First-principles data

- La2OSeF2 (R-3m), conduction electrons: HSE06 with spin–orbit coupling absolute Seebeck coefficient S(T = 900 K) at doping level N = 1e+18 cm⁻³ -682 uV/K, absolute Seebeck coefficient S(T = 900 K) at doping level N = 1e+19 cm⁻³ -483 uV/K, absolute Seebeck coefficient S(T = 900 K) at doping level N = 1e+20 cm⁻³ -286 uV/K, absolute Seebeck coefficient S(T = 900 K) at doping level N = 1e+21 cm⁻³ -102 uV/K
- AlSiSe3 (P-31m), hole-type charge carriers: r2SCAN with spin–orbit coupling absolute Seebeck coefficient S(T = 900 K) at doping level N = 1e+18 cm⁻³ 757 uV/K, absolute Seebeck coefficient S(T = 900 K) at doping level N = 1e+19 cm⁻³ 559 uV/K, absolute Seebeck coefficient S(T = 900 K) at doping level N = 1e+20 cm⁻³ 360 uV/K, absolute Seebeck coefficient S(T = 900 K) at doping level N = 1e+21 cm⁻³ 159 uV/K
- BiGa3(BO3)4 (R32), conduction electrons: HSE06 with spin–orbit coupling absolute Seebeck coefficient S(T = 900 K) at doping level N = 1e+18 cm⁻³ -789 uV/K, absolute Seebeck coefficient S(T = 900 K) at doping level N = 1e+19 cm⁻³ -590 uV/K, absolute Seebeck coefficient S(T = 900 K) at doping level N = 1e+20 cm⁻³ -392 uV/K, absolute Seebeck coefficient S(T = 900 K) at doping level N = 1e+21 cm⁻³ -190 uV/K
- BaUSi2O8 (Cmcm), holes: HSE06 with spin–orbit coupling (remark: The holes are so heavy that they may hop rather than move in bands, which the calculation assumes) absolute Seebeck coefficient S(T = 900 K) at doping level N = 1e+18 cm⁻³ 815 uV/K, absolute Seebeck coefficient S(T = 900 K) at doping level N = 1e+19 cm⁻³ 616 uV/K, absolute Seebeck coefficient S(T = 900 K) at doping level N = 1e+20 cm⁻³ 418 uV/K, absolute Seebeck coefficient S(T = 900 K) at doping level N = 1e+21 cm⁻³ 218 uV/K
- Sr3Pt2O6 (C2/c), electrons: HSE06 with spin–orbit coupling (remark: The electrons are so heavy that they may hop rather than move in bands, which the calculation assumes) absolute Seebeck coefficient S(T = 900 K) at doping level N = 1e+18 cm⁻³ -817 uV/K, absolute Seebeck coefficient S(T = 900 K) at doping level N = 1e+19 cm⁻³ -618 uV/K, absolute Seebeck coefficient S(T = 900 K) at doping level N = 1e+20 cm⁻³ -420 uV/K, absolute Seebeck coefficient S(T = 900 K) at doping level N = 1e+21 cm⁻³ -219 uV/K
- BaSrAuSb (F-43m), hole-type charge carriers: r2SCAN with spin–orbit coupling (remark: The undoped crystal's own electrons and holes change the coefficient by 10 μV/K or more up to 10¹⁹ per cm³ at 900 K, and the second set's often at heavier doping and lower temperature too. Those values hang on the gap, and on giving electrons and holes the same relaxation time. r2SCAN usually makes a gap too narrow. HSE06 gives these bands a gap of 0.85 eV) absolute Seebeck coefficient S(T = 900 K) at doping level N = 1e+18 cm⁻³ 139 uV/K, absolute Seebeck coefficient S(T = 900 K) at doping level N = 1e+19 cm⁻³ 468 uV/K, absolute Seebeck coefficient S(T = 900 K) at doping level N = 1e+20 cm⁻³ 306 uV/K, absolute Seebeck coefficient S(T = 900 K) at doping level N = 1e+21 cm⁻³ 132 uV/K
- AgBiCr2O8 (I-4), conduction electrons: r2SCAN with spin–orbit coupling (remark: The undoped crystal's own electrons and holes change the coefficient by 10 μV/K or more up to 10¹⁸ per cm³ at 900 K, and the second set's often at heavier doping and lower temperature too. Those values hang on the gap, and on giving electrons and holes the same relaxation time. r2SCAN usually makes a gap too narrow. HSE06 gives these bands a gap of 2.28 eV) absolute Seebeck coefficient S(T = 900 K) at doping level N = 1e+18 cm⁻³ -737 uV/K, absolute Seebeck coefficient S(T = 900 K) at doping level N = 1e+19 cm⁻³ -589 uV/K, absolute Seebeck coefficient S(T = 900 K) at doping level N = 1e+20 cm⁻³ -392 uV/K, absolute Seebeck coefficient S(T = 900 K) at doping level N = 1e+21 cm⁻³ -193 uV/K
- ScPtP (Pnma), hole-type charge carriers: HSE06 with spin–orbit coupling absolute Seebeck coefficient S(T = 900 K) at doping level N = 1e+18 cm⁻³ -22 uV/K, absolute Seebeck coefficient S(T = 900 K) at doping level N = 1e+19 cm⁻³ -21 uV/K, absolute Seebeck coefficient S(T = 900 K) at doping level N = 1e+20 cm⁻³ -8 uV/K, absolute Seebeck coefficient S(T = 900 K) at doping level N = 1e+21 cm⁻³ 49 uV/K